Computed values

Task: estimate the DFT (r2SCAN) result for AgCu3O2 (silver copper oxide) (#3).
Answer: volume of the unit cell 167.8 Å³, number of atoms in the cell 12 and volume per atom 13.98 Å³

Task: estimate the DFT (r2SCAN) result for LaY10AcN12 (lanthanum yttrium actinium nitride) (#99).
Answer: unit cell volume 374.2 Å³ and number of formula units Z 1

Task: estimate the r2SCAN+rVV10 result for BaLa2O2 (barium lanthanum oxide) (#139).
Answer: cell volume 333.6 Å³, number of formula units Z 2 and volume per atom 33.36 Å³

Q: What does r2SCAN+rVV10 give for B19 NbPt?
A: The conventional cell volume is 64.31 Å³ and the number of atoms in the cell is 4.

Task: estimate the HSEsol result for intermetallic Sc2Rh4ZnPb (#166).
Answer: unit cell volume (hexagonal axes, Z = 3) 369.9 Å³

Q: What does DFT (r2SCAN) give for ZnGa2O4 spinel?
A: The unit-cell volume is 577.4 Å³, the number of atoms in the cell is 56 and the volume per atom is 10.31 Å³.

Q: What does DFT (PBEsol) give for Ca3Al2As4 (calcium aluminum arsenide) (#15)?
A: The unit cell volume is 850.0 Å³ and the number of formula units Z is 4.

Task: estimate the PET-MAD-S 1.6 (machine-learned potential) result for Mg2AgAlS4 (magnesium silver aluminum sulfide) (#40).
Answer: unit-cell volume (Z = 4) 704.9 Å³ and volume per atom 22.03 Å³

Q: What does PET-OMAD-S+D3(BJ) (machine-learned potential) give for ZnGa2S4 (R-3m)?
A: The volume of the conventional unit cell (hexagonal axes, 21 atoms) is 403.2 Å³ and the volume per atom is 19.20 Å³.

Task: estimate the PET-OMAD-S (machine-learned potential) result for Li3BrICl (#9).
Answer: cell volume V 600.8 Å³, number of atoms in the cell 24 and volume per atom 25.04 Å³

Task: estimate the BEEF-vdW result for AuGeP (#160).
Answer: volume of the conventional unit cell (hexagonal axes) 205.4 Å³, number of atoms in the cell 9 and volume per atom 22.83 Å³

Task: estimate the SevenNet-l3i5 (machine-learned potential) result for intermetallic Co2Cu3Al5 (#123).
Answer: unit cell volume (10 atoms) 128.0 Å³

Task: estimate the SCAN+rVV10 result for TiPt2S3Se3 (#156).
Answer: volume of the unit cell (9 atoms) 183.6 Å³

Q: What does DFT (r2SCAN) give for LuScAs2O8 (#119)?
A: The cell volume V is 289.7 Å³, the number of atoms in the cell is 24 and the volume per atom is 12.07 Å³.

Task: estimate the DFT-LDA result for intermetallic HfZn3 (#221).
Answer: conventional cell volume 59.22 Å³ and number of atoms in the cell 4

Q: What does BLYP give for intermetallic ScAg8 (#139)?
A: The conventional cell volume is 350.0 Å³, the number of formula units Z is 2 and the volume per atom is 19.44 Å³.